DFT results

Compound & Space group & Functional & Result \\
\hline
α-GaPO$_4$ & P3$_1$21, trigonal & SevenNet-0+D3(BJ) (machine-learned potential) & volume of the unit cell (18 atoms) 233.1 Å³; volume per atom 12.95 Å³ \\
CaAuAgSiGe & C222$_1$, orthorhombic & hybrid DFT (HSE06) & cell volume 394.3 Å³; number of atoms in the cell 20; volume per atom 19.71 Å³ \\